* tetragonal Y2Ti2O5Te2 (I4/mmm, #139): r2SCAN+rVV10 electrons per atom (filled shells, Te 5s) 1.7, band centre from the Fermi level (filled shells, Te 5s) -10.41 eV, electrons per atom (filled shells, Te 5p) 4.5, band centre from the Fermi level (filled shells, Te 5p) -1.82 eV
* alpha-MnMoO4: r2SCAN+U, with HSE06's ε∞ static dielectric constant 8 [experiment: static permittivity 8.5 (ceramic, microwave frequency)]
* Hf2CS (R-3m), on the lattice of Hf2CSe: r2SCAN resistivity at 300 K 56 μΩ cm
* monoclinic Cu2CdGeTe3Se (Cm, #8): HSE06 calculated band gap 0.7 eV
* AlCrSbO6 (P42nm), at 600 K: r2SCAN+U lattice thermal conductivity (a) 8.1 W/(m K), lattice thermal conductivity (b) 8.1 W/(m K), lattice thermal conductivity (c) 8.4 W/(m K)
* cubic CaF2(111) deposited on cubic BAs(110): r2SCAN+rVV10 work of separation 0.66 J/m², shortest distance across 1.46 Å, interface dipole -1.46 eV
* triclinic Ti4Ta2Nb2Mo intermetallic (P-1, #2): r2SCAN field gradient Vzz (Ta) 3.17 ×10²¹ V/m², field gradient's asymmetry (Ta) 0.99, quadrupole coupling size (Ta) 243 MHz, highest NQR line (Ta) 46.5 MHz, field gradient Vzz (Nb) -3.03 ×10²¹ V/m², field gradient's asymmetry (Nb) 0.24
* monoclinic Li2(SH)(SeH) (Pm, #6): r2SCAN distance to the next valence band 0.35 eV